DFT results

Formula, Symmetry, System, Theory, Remark, Result
K2BeVSe4, "Fddd, #70", -, r2SCAN+rVV10, -, nearest neighbours (Be–Se) 2.25 Å; nearest neighbours (V–Se) 2.33 Å; nearest neighbours (K–Se) 3.40 Å
Al2Mo3O12, P21/c, -, HSEsol, -, energy of formation -2.34 eV/atom
yttrium vanadate (YVO4), "I4_1/amd, #141", -, r2SCAN, -, strongest infrared line 793 cm-1; strongest infrared line's intensity 2795 km/mol; total infrared intensity 5826 km/mol; highest polar longitudinal frequency 968 cm-1
CsMgCrCl6, P312, -, HSE06, -, computed band gap 4.18 eV
Sr3AlSbO7, I4mm, -, r2SCAN, signs depend on the cell's orientation, piezoelectric strain coefficient (d15) -5.2 pC/N; piezoelectric strain coefficient (d31) 4.4 pC/N; piezoelectric strain coefficient (d33) -19.9 pC/N
Ba5Bi2O9(O2), "C2, #5", -, r2SCAN, -, mean Bader basin volume (Ba) 23.9 Å³; mean Bader basin volume (Bi) 12.5 Å³; mean Bader basin volume (O) 15.1 Å³
LaInHgS3, "Cmcm, #63", +1% uniaxial strain along [100], PBEsol, -, mean electron mass 0.51 m_e
"iron-molybdenum-boron amorphous alloy (73 at.% Fe, 5 at.% Mo and 22 at.% B)", -, -, r2SCAN, a learned potential made the glass; this method failed its lab check, vibrational thermal conductivity at 300 K 0.90 W/(m K)
rubidium germanium tribromide (RbGeBr3), "Pna2_1, #33", holes, r2SCAN with spin–orbit coupling, -, Seebeck coefficient at 900 K (doping 1e+18 per cm³) 507 μV/K; Seebeck coefficient at 900 K (doping 1e+19 per cm³) 312 μV/K; Seebeck coefficient at 900 K (doping 1e+20 per cm³) 142 μV/K
film of cubic BaS(100) on tetragonal HgCdTe2(001) [zincblende (100)], -, -, r2SCAN+rVV10, -, work of separation 0.469 J/m²; shortest distance across 2.71 Å; interface dipole -1.20 eV
Ba3Ga5, "Cmcm, #63", -, r2SCAN, -, colour CIELAB (L*) 74; colour CIELAB (a*) 1; colour CIELAB (b*) -4; colour CIELAB (C*) 4
Ta0.722Mo0.278Si2, P6222, random alloy, r2SCAN, -, energy of formation -0.45 eV/atom
scandium sesquisulfide (Sc2S3), "C2/m, #12", holes, HSE06 with spin–orbit coupling, -, "highest power factor over relaxation time (with a coefficient of at least 100 microvolt per K, 300 K) 7.0 ×10¹⁰ W/(m K² s)"
ScZr4In, Cmmm, -, r2SCAN, -, energy of formation -0.19 eV/atom
Ca2NiRhZn, "Imm2, #44", -, r2SCAN, -, permittivity at 633 nm (ε1) -2.0; permittivity at 633 nm (ε2) 14
CaLaAlO4, "I4mm, #107", -, r2SCAN, -, mean on site force constant (Ca) 118 N/m; mean on site force constant (La) 225 N/m; mean on site force constant (Al) 342 N/m; mean on site force constant (O) 187 N/m
C11H12ClN, P21, -, r2SCAN+rVV10 shifted to the HSE06 gap, -, refractive index at 589 nm (along b) 1.75; refractive index at 589 nm (perpendicular to the bc plane) 1.84; refractive index at 589 nm (along c) 2.08
chalcopyrite In0.5Al0.5As, -, In 3d5/2 core level, HSE06, -, binding energy from the valence band top 441.12 eV
Y5Fe2Ag2, "Cmce, #64", -, r2SCAN, -, net moment 0.00 μB/atom
Mg5PdPb, "P4/mmm, #123", -, r2SCAN, -, plasma frequency 4.96 eV; rms Fermi velocity 9.02 ×10⁵ m/s; resistivity times mean free path 18.9 ×10⁻¹⁶ Ω m²; lowest plasma frequency 4.65 eV; highest plasma frequency 5.11 eV; resistivity times mean free path along best axis 17.7 ×10⁻¹⁶ Ω m²
MnTaS4, "P2/m, #10", -, r2SCAN+rVV10, -, elastic constant (C46) 1.6 GPa
LaIrGe, "P6_3/mmc, #194", -, r2SCAN, -, reflectance (450 nm) 51 %; reflectance (550 nm) 46 %; reflectance (633 nm) 49 %; reflectance (650 nm) 49 %
MgV2Br6, "C2/m, #12", -, r2SCAN+U+rVV10, -, energy above hull 0.0 meV/atom; density 4.32 g/cm³
Ba2LaBiO6, "C2/m, #12", "Bi antisite on the La site (Bi_La), in the growth that favours it most", r2SCAN with HSE06 band edges, further charges may be stable, formation energy with Fermi level at valence band top (charge +2) -3.47 eV; formation energy with Fermi level at valence band top (charge +1) -1.59 eV